Simulation summary

InCu<sub>5</sub> [R32]
functional: GGA-PBEsol
ΔH<sub>f</sub>: 0.0 eV atom⁻¹

Ag<sub>2</sub>Pd<sub>5</sub>Te [I4mm]
functional: r²SCAN
ΔH<sub>f</sub>: -0.1 eV atom⁻¹

RhMg<sub>3</sub>Ba [Pm-3m]
functional: r²SCAN
ΔH<sub>f</sub>: -0.3 eV atom⁻¹

Sc4MoAl3 [I4/mmm]
functional: r²SCAN
ΔH<sub>f</sub>: -0.4 eV atom⁻¹

β-NaFeO2-type zinc germanium nitride
functional: HSE
ΔH<sub>f</sub>: -0.3 eV atom⁻¹

Hf<sub>2</sub>B<sub>2</sub>N [R-3m]
functional: GGA-PBEsol
ΔH<sub>f</sub>: -1.4 eV atom⁻¹

Sc<sub>2</sub>GeN [R-3m]
functional: r²SCAN
ΔH<sub>f</sub>: -1.4 eV atom⁻¹

IrNiNb<sub>6</sub> [Pm-3]
functional: r²SCAN
ΔH<sub>f</sub>: -0.3 eV atom⁻¹

Mg2AlSi2 [Immm]
functional: r²SCAN+SOC
ΔH<sub>f</sub>: 0.0 eV atom⁻¹

Ga<sub>4</sub>AgIr [Cmmm]
functional: r²SCAN
ΔH<sub>f</sub>: -0.2 eV atom⁻¹

PtCu2 [Fm-3m]
functional: DFT-LDA
ΔH<sub>f</sub>: 0.4 eV atom⁻¹

TaV2Ru3 [P4/mmm]
functional: r²SCAN
ΔH<sub>f</sub>: -0.3 eV atom⁻¹

Mo<sub>4</sub>VTi [C2/m]
functional: r²SCAN
ΔH<sub>f</sub>: -0.1 eV atom⁻¹

BiZnCsBr<sub>6</sub> [P-31c]
functional: r²SCAN
ΔH<sub>f</sub>: -1.3 eV atom⁻¹

Ru<sub>15</sub>NiSi<sub>16</sub> [Fm-3m]
functional: r²SCAN
ΔH<sub>f</sub>: -0.6 eV atom⁻¹

Hf<sub>4</sub>C<sub>3</sub>S [Cmmm]
functional: SevenNet-0 (machine-learned potential)
ΔH<sub>f</sub>: -1.2 eV atom⁻¹

ZnMgAs<sub>4</sub> [F222]
functional: r²SCAN
ΔH<sub>f</sub>: -0.3 eV atom⁻¹

CaFe2BiO6 [R3], spins ferromagnetic
functional: GGA-PBEsol
remark: doubtful
ΔH<sub>f</sub>: -1.7 eV atom⁻¹

FeTi<sub>2</sub>H<sub>2</sub> [I4/mmm]
functional: r²SCAN
ΔH<sub>f</sub>: -0.4 eV atom⁻¹

ScGa2 [Imma]
functional: r²SCAN
ΔH<sub>f</sub>: -0.6 eV atom⁻¹

BiInSn<sub>4</sub>Ni<sub>6</sub> [Amm2]
functional: SevenNet-l3i5 (machine-learned potential)
ΔH<sub>f</sub>: -0.2 eV atom⁻¹

Ga2Al5As2Sb5 [R3m]
functional: GGA-PBEsol
ΔH<sub>f</sub>: -0.2 eV atom⁻¹

BiCuSr [P4/nmm]
functional: DFT-LDA
ΔH<sub>f</sub>: -0.5 eV atom⁻¹

NiPtFeTi [P4mm]
functional: MACE-MPA-0 (machine-learned potential)
ΔH<sub>f</sub>: -0.4 eV atom⁻¹